lithium–oxygen complex in a film of Ga20In16N36 of thickness 400 nm and dopant density 1×10¹⁷ cm⁻³; HSE06 multiphonon and radiative capture in SRH statistics; log₁₀ of the SRH-limited carrier lifetime -9.02 s